First-principles data

Formula	Space group	Case	Method	Remark	Surface formation energy [J/m²]
(103) MnFe2Co3 surface	No. 123	-	r2SCAN	-	2.68
Y4ZnC2Bi	P-6m2	(11-20) surface, 3.6 Å film	r2SCAN	-	0.92
(010) Pb3Hf2S7 surface	No. 62	-	r²SCAN+rVV10	-	0.24
Ni5ZnGa2	Cmmm	(010) surface, no spin	r2SCAN	-	2.06
(11-3) Cu13Ge2 surface	No. 12	-	r2SCAN	-	1.30
(11-20) LiAgC2 surface	No. 187	5.6 Å film	HSE06	-	0.25
(311) thiospinel ZnCo2S4 surface	-	no spin	r2SCAN	may be polar	1.05
(110) Be2GeO4 surface	No. 122	-	r2SCAN	-	1.14